DFT results

When cubic AgNi2Si (space group Fm-3m, no. 225) is calculated with DFT-PBEsol, the ΔHf is -0.13 eV atom⁻¹. When rhombohedral AsClSr2 (space group R-3m, no. 166) is calculated with r2SCAN+rVV10, the volume per atom is 30.6 Å³/atom.